1. VCo3Be2 (Cmcm): r²SCAN, harmonic, at constant volume harmonic heat capacity at 298 K by r2SCAN 120.6 J/(mol K)
2. ZnAl3ZrN5 (R3m): r²SCAN, harmonic, at constant volume harmonic heat capacity at 298 K by r2SCAN 168 J/(mol K)
3. 211 MAX phase vanadium aluminum carbide (V2AlC), element: Al: r²SCAN, harmonic, at constant volume harmonic heat capacity at 298 K by r2SCAN 75.2 J/(mol K)
4. tetragonal AlInSrTe4 (P4/nbm): r²SCAN, harmonic, at constant volume harmonic heat capacity at 298 K by r2SCAN 168.0 J/(mol K)
5. orthorhombic InMg2PN4 (Pmn2_1): r²SCAN, harmonic, at constant volume harmonic heat capacity at 298 K by r2SCAN 132.0 J/(mol K)
6. CsCl-type TmAu (Pm-3m): r²SCAN, harmonic, at constant volume harmonic heat capacity at 298 K by r2SCAN 49.4 J/(mol K)
7. tetragonal ZnIr4La2Ge3 (P-4m2): r²SCAN, harmonic, at constant volume harmonic heat capacity at 298 K by r2SCAN 239 J/(mol K)
8. tetragonal Be3Co4Ti (P4/mmm), element: Co: r²SCAN, harmonic, at constant volume harmonic heat capacity at 298 K by r2SCAN 160.0 J/(mol K)
9. cubic silicon carbide (SiC) (Pm-3n): r²SCAN, harmonic, at constant volume harmonic heat capacity at 298 K by r2SCAN 27.8 J/(mol K); vs expt.: SiC (6H, P63mc): heat capacity = 26.8 J/(mol K) (300 K)
10. tetragonal NbZrSi (I4/mmm): r²SCAN, harmonic, at constant volume harmonic heat capacity at 298 K by r2SCAN 67.2 J/(mol K)
11. triclinic InCsSi7Te12 (P1): r²SCAN, harmonic, at constant volume harmonic heat capacity at 298 K by r2SCAN 481 J/(mol K)
12. tetragonal RuZr2 (P4/mmm): r²SCAN, harmonic, at constant volume harmonic heat capacity at 298 K by r2SCAN 71.1 J/(mol K)
13. TaCu3Po3Se (R3m): r²SCAN, harmonic, at constant volume harmonic heat capacity at 298 K by r2SCAN 192.8 J/(mol K)
14. Ca4YScN4 (P-3m1), at: M: r²SCAN+rVV10, harmonic, at constant volume harmonic heat capacity at 298 K by r2SCAN 210 J/(mol K)
15. rhombohedral Nb3TiTe3I5 (R3m): r²SCAN+rVV10, harmonic, at constant volume harmonic heat capacity at 298 K by r2SCAN 287 J/(mol K)
16. rhombohedral CuRu5V3Ge (R3m), element: Ge: r²SCAN, harmonic, at constant volume harmonic heat capacity at 298 K by r2SCAN 230 J/(mol K)
17. Ti5Rh (Cmcm): r²SCAN, harmonic, at constant volume harmonic heat capacity at 298 K by r2SCAN 139.8 J/(mol K)
18. LaPb2Bi2 (Cmcm): r²SCAN+rVV10, harmonic, at constant volume harmonic heat capacity at 298 K by r2SCAN 123.5 J/(mol K)
19. MoCoSi (Pnma): r²SCAN, harmonic, at constant volume harmonic heat capacity at 298 K by r2SCAN 64.2 J/(mol K)
20. ScZrFe4 (F-43m): r²SCAN, harmonic, at constant volume harmonic heat capacity at 298 K by r2SCAN 137.4 J/(mol K)
21. hexagonal Au6Ag9KRb2 (P6/mmm): r²SCAN, harmonic, at constant volume harmonic heat capacity at 298 K by r2SCAN 439 J/(mol K)
22. YAlB2O6 (C2/c): r²SCAN, harmonic, at constant volume harmonic heat capacity at 298 K by r2SCAN 146 J/(mol K)
23. Mg2HgSe3 (Cc): r²SCAN+rVV10, harmonic, at constant volume harmonic heat capacity at 298 K by r2SCAN 139.8 J/(mol K)
24. tetragonal SnIn2O5 (I4_1/amd): r²SCAN, harmonic, at constant volume harmonic heat capacity at 298 K by r2SCAN 156.8 J/(mol K)
25. perovskite TmLaO3: r²SCAN, harmonic, at constant volume harmonic heat capacity at 298 K by r2SCAN 105.0 J/(mol K)
26. orthorhombic Be2Co3B (Cmmm): r²SCAN, harmonic, at constant volume harmonic heat capacity at 298 K by r2SCAN 114.0 J/(mol K)
27. orthorhombic strontium hydride (SrH2): r²SCAN+rVV10, harmonic, at constant volume harmonic heat capacity at 298 K by r2SCAN 40.8 J/(mol K); vs expt.: heat capacity = 9.61 cal/(mol K) (298.15 K)
28. cubic Cu2CaNaH6 (Fm-3m): r²SCAN, harmonic, at constant volume harmonic heat capacity at 298 K by r2SCAN 137 J/(mol K)
29. Sr3CaO4 (Pm-3m): r²SCAN, harmonic, at constant volume harmonic heat capacity at 298 K by r2SCAN 177.6 J/(mol K)
30. wurtzite cadmium sulphide (CdS) (P6_3mc): r²SCAN, harmonic, at constant volume harmonic heat capacity at 298 K by r2SCAN 46.4 J/(mol K); vs expt.: heat capacity = 47.3 J/(mol K) (wurtzite, 300 K)
31. rhombohedral Al53BiN54 (R3): r²SCAN, harmonic, at constant volume harmonic heat capacity at 298 K by r2SCAN 1631 J/(mol K)
32. CsY2F7 (Cmmm): r²SCAN, harmonic, at constant volume harmonic heat capacity at 298 K by r2SCAN 220 J/(mol K)